crystal  space group  functional  result
MoAl8  #139  HSE06 hybrid DFT  cell volume (Z = 2) 284.2 Å³; volume per atom 15.79 Å³
CaY2O  #166  r2SCAN meta-GGA  cell volume (hexagonal axes) 296.9 Å³; number of formula units Z 3
AgCu2AsO4  #2  r2SCAN+rVV10  cell volume 202.2 Å³; number of formula units Z 2
Mg4Hg2SeTe5  #8  r2SCAN meta-GGA  cell volume 793.4 Å³; number of formula units Z 2
Sr17Ge6N14  #2  r2SCAN meta-GGA  cell volume 772.9 Å³; number of formula units Z 1
BaY2MnHPO2F2  #160  r2SCAN meta-GGA  cell volume (hexagonal axes, Z = 3) 478.8 Å³; volume per atom 15.96 Å³
Sb3AlN3P  #156  DFT (PBEsol)  cell volume 149.1 Å³; number of atoms in the cell 8
TiCl3  P-1  r2SCAN+U+rVV10  cell volume 192.8 Å³; number of atoms in the cell 8; volume per atom 24.10 Å³
K2VF6  #139  r2SCAN meta-GGA  cell volume 274.1 Å³; number of atoms in the cell 18
Mg2NiAuN  #123  r2SCAN meta-GGA  cell volume (Z = 1) 68.55 Å³
ZrTiPbS2  #63  HSE12s  cell volume 411.4 Å³; number of formula units Z 4; volume per atom 20.57 Å³
TiCu2P2  P-3m1  r2SCAN meta-GGA  cell volume 71.25 Å³; number of formula units Z 1; volume per atom 14.25 Å³